Crystal  Space group  Theory  Result
NaCuMnTe3  P21/m  r²SCAN+rVV10  E_above_hull 29 meV atom⁻¹; energy of cohesion 3.20 eV atom⁻¹; N(E$_F$) 0.35 per eV per atom; γ$_{band}$ 4.92 mJ/(mol K²); crystal density 5.77 g/cc; ΔH$_f$ (incl. SOC) -0.489 eV atom⁻¹
Sc$_2$Zr  Cmcm, #63  r2SCAN  E_above_hull 23 meV atom⁻¹; energy of cohesion 4.57 eV atom⁻¹; N(E$_F$) 1.24 per eV per atom; γ$_{band}$ 8.79 mJ/(mol K²); crystal density 4.15 g/cc
MnNiGe  P4/nmm, #129  r2SCAN  E_above_hull 43 meV atom⁻¹; energy of cohesion 4.21 eV atom⁻¹; N(E$_F$) 0.28 per eV per atom; γ$_{band}$ 1.98 mJ/(mol K²); crystal density 7.66 g/cc
V$_2$CrSi  Ama2, #40  r2SCAN  E_above_hull 0.0 meV atom⁻¹; energy of cohesion 4.81 eV atom⁻¹; N(E$_F$) 0.46 per eV per atom; γ$_{band}$ 4.28 mJ/(mol K²); crystal density 6.19 g/cc
LaRuSn  C2/m, #12  r2SCAN  E_above_hull 0.0 meV atom⁻¹; energy of cohesion 5.12 eV atom⁻¹; N(E$_F$) 0.39 per eV per atom; γ$_{band}$ 2.76 mJ/(mol K²); crystal density 8.22 g/cc; ΔH$_f$ (incl. SOC) -0.626 eV atom⁻¹
La$_3$AsTe$_2$  Immm, #71  r²SCAN+rVV10  E_above_hull 14 meV atom⁻¹; energy of cohesion 5.33 eV atom⁻¹; N(E$_F$) 0.49 per eV per atom; γ$_{band}$ 6.90 mJ/(mol K²); crystal density 6.40 g/cc; ΔH$_f$ (incl. SOC) -1.869 eV atom⁻¹
CaY$_4$Se$_5$  I4/m, #87  r2SCAN  E_above_hull 12 meV atom⁻¹; energy of cohesion 5.18 eV atom⁻¹; N(E$_F$) 0.44 per eV per atom; γ$_{band}$ 10.3 mJ/(mol K²); crystal density 5.44 g/cc
Pd$_9$PtIn$_2$  P4/mmm, #123  r2SCAN  E_above_hull 21 meV atom⁻¹; energy of cohesion 4.28 eV atom⁻¹; N(E$_F$) 1.00 per eV per atom; γ$_{band}$ 28.3 mJ/(mol K²); crystal density 12.25 g/cc; ΔH$_f$ (incl. SOC) -0.332 eV atom⁻¹
Y$_2$RhIr$_3$Ga$_4$  P-4m2, #115  r2SCAN  E_above_hull 9 meV atom⁻¹; energy of cohesion 5.47 eV atom⁻¹; N(E$_F$) 0.43 per eV per atom; γ$_{band}$ 10.1 mJ/(mol K²); crystal density 10.54 g/cc; ΔH$_f$ (incl. SOC) -0.817 eV atom⁻¹
La$_4$Pt$_2$Cu$_5$  P2/m, #10  r2SCAN  E_above_hull 135 meV atom⁻¹; energy of cohesion 4.67 eV atom⁻¹; N(E$_F$) 0.60 per eV per atom; γ$_{band}$ 15.6 mJ/(mol K²); crystal density 8.51 g/cc; ΔH$_f$ (incl. SOC) -0.431 eV atom⁻¹
PtZn$_2$Al  P6$_3$/mmc, #194  r2SCAN  E_above_hull 37 meV atom⁻¹; energy of cohesion 3.63 eV atom⁻¹; N(E$_F$) 0.21 per eV per atom; γ$_{band}$ 2.00 mJ/(mol K²); crystal density 9.48 g/cc; ΔH$_f$ (incl. SOC) -0.571 eV atom⁻¹
TiTaMnRu  P4mm, #99  r2SCAN  E_above_hull 41 meV atom⁻¹; energy of cohesion 5.99 eV atom⁻¹; N(E$_F$) 0.21 per eV per atom; γ$_{band}$ 1.96 mJ/(mol K²); crystal density 11.15 g/cc; ΔH$_f$ (incl. SOC) -0.449 eV atom⁻¹